1. SmOI (samarium oxyiodide) (P4/nmm): r²SCAN+rVV10 interlayer sliding barrier 5.06 meV/Å^2, barrier height for layer gliding (at the higher-barrier gap where there are two) 5.06 meV/Å^2